First-principles data

Compound; Symmetry; Method; Real dielectric function ε1(633 nm); Dielectric loss factor ε″ at 633 nm wavelength
PtSeCl; P42/mmc; r2SCAN meta-GGA; 2.5; 0.58
Ti4GaC2Bi; P-6m2; r2SCAN meta-GGA; -1.4; 19
Mg4Bi; I4/m; r2SCAN meta-GGA; -22; 25
Y2Ni4AgGe3; P-4m2; r2SCAN meta-GGA; -4.6; 17
Zr3AuN; Pm-3m; r2SCAN meta-GGA; 6.5; 22
SrYPd4; F-43m; r2SCAN meta-GGA; -7.2; 17
MgZrCoNi; F-43m; r2SCAN meta-GGA; -0.04; 22
TaMnFe4; F-43m; r2SCAN meta-GGA; 1.2; 33
HfGa2Al; I4/mmm; r2SCAN meta-GGA; 17; 19
ordered Mg0.25Zn0.75Al3; P4/mmm; r2SCAN meta-GGA; -45; 41
BaPdGe2; Cmcm; r2SCAN meta-GGA; -1.8; 12
BaCu3P3; Pm-3n; r2SCAN meta-GGA; -12; 9.0
Sc2IrGe; P21/m; r2SCAN meta-GGA; 5.1; 18
Sc4C; P-3m1; r2SCAN meta-GGA; 6.2; 14
Na2Ag3Cd; R-3m; r2SCAN meta-GGA; -18; 6.8
Rb4NaCd3F12; Im-3m; r2SCAN meta-GGA; 1.8; 0.81
Sc2Ru3Al2; C2/m; r2SCAN meta-GGA; 5.7; 26
Sc4Te4Se; C2/m; r2SCAN+rVV10; 7.8; 7.2
BaGa2Al2; I4/mmm; r2SCAN meta-GGA; -1.4; 26
Au4ZnIn; Imma; r2SCAN meta-GGA; -21; 9.6
Sr2NiGe; R3m; r2SCAN+rVV10; -4.4; 5.6
RhTi3Se6; R-3; r2SCAN meta-GGA; 2.6; 11
Hf3NbSn2C2; P3m1; r2SCAN meta-GGA; 2.6; 16
BaCuZn; P63/mmc; r2SCAN meta-GGA; -12; 10